Simulation summary

DFT (PBEsol) run on Mo5As4 (I4/m) finished: unit-cell volume = 297.4 Å³, number of formula units Z = 2, volume per atom = 16.52 Å³
r2SCAN+rVV10 run on La2Si2I (Imma) finished: cell volume V (20 atoms) = 586.0 Å³, volume per atom = 29.30 Å³
DFT (PBEsol) run on Al2GaNSb2 (P3m1) finished: cell volume = 136.4 Å³, number of atoms in the cell = 6, volume per atom = 22.73 Å³
r2SCAN+rVV10 run on KBCN (Cc) finished: unit cell volume = 570.2 Å³, number of formula units Z = 8, volume per atom = 17.82 Å³